| crystal | space group | system | functional | remark | result |
|---|---|---|---|---|---|
| Ge5C3 | P-4m2, tetragonal | - | r2SCAN | - | a 3.440 angstrom; lattice constant c 10.14 angstrom; density 5.523 g/cm^3; mean nearest-neighbour distance 2.090 angstrom |
| Rh2Cm2O7 | Fd-3m | - | r2SCAN | - | ε′(633 nm) 5.3; imaginary part of the dielectric constant at a wavelength of 633 nm 0.87 |
| amorphous Al2O3 | - | S on O's site, mean over sites | HSE06 | this method failed its lab check; a learned potential made the glass; the carrier often lies away from the defect; often metastable | acceptor ionization energy (−1/0) 5.46 eV; E_CBM - E(−1/0) 0.00 eV |
| Li2MoO4 | R-3 | - | DD-r2SCANH with spin-orbit coupling | - | excess of the smallest direct bandgap over the fundamental bandgap at the DD-r2SCANH level 0.05 eV |
| RbPa2SbS8 | Cm, monoclinic | - | r2SCAN+rVV10 | - | convex hull distance ΔE_hull 2 meV/atom; crystal binding energy relative to isolated atoms 4.83 eV atom⁻¹; density 5.07 g/cm^3; DFT+SOC formation energy -1.342 eV atom⁻¹ |
| TaRhGe | Pnma, orthorhombic | - | r2SCAN+rVV10 | - | density 13.06 g/cm^3; ΔE vs. competing phases -76 meV/atom; crystal binding energy relative to isolated atoms 6.68 eV atom⁻¹; density of states at the Fermi energy 0.17 per eV per atom |
| Zn3BeS4 | R3m, rhombohedral | - | r2SCAN | - | vibrational contribution to the free energy at 50 K 47 meV/atom; vibrational contribution to the free energy at 100 K 44 meV/atom; vibrational contribution to the free energy at 200 K 31 meV/atom; vibrational contribution to the free energy at 298 K 9 meV/atom; vibrational contribution to the free energy at 600 K -100 meV/atom; vibrational contribution to the free energy at 1000 K -302 meV/atom |
| Mn12Ge5 | R32 | - | r2SCAN | - | calculated VBM–CBM gap 0.0 eV |